Calculated properties

The (100) face of barium pyrovanadate (P$\bar{1}$) (outermost layer a half layer of O, subsurface O) was studied in r²SCAN, where its surface energy equals 0.46 J m⁻².

Within r²SCAN, the (210) face of HfSb (P2$_{1}$3) is found to have a surface energy of 1.27 J m⁻².

Within r²SCAN, the (0001) face of Zr$_{3}$Al$_{3}$C$_{5}$ (P6$_{3}$/mmc) is found to have a surface energy of 1.78 J m⁻².

Within r²SCAN, the (110) surface of ThHf2O6 (C2/m) is found to have a surface energy of 1.09 J m⁻².

Within r²SCAN, the (111) face of TaCu$_{3}$Po$_{4}$ (P$\bar{4}$3m) is found to have a surface energy of 0.41 J m⁻².

The (110) face of MnNi$_{6}$As (Fm$\bar{3}$m) was studied in r2SCAN+rVV10, where its surface energy equals 2.34 J m⁻².

The (01-11) surface of Nb3C2N (P-3m1) was studied in r²SCAN, where its surface energy equals 1.76 J m⁻².

The (01$\bar{1}$2) face of Ba$_{13}$La$_{2}$Ti$_{16}$O$_{48}$ (R3m) was studied in r²SCAN (remark: may be polar), where its surface energy equals 1.01 J m⁻².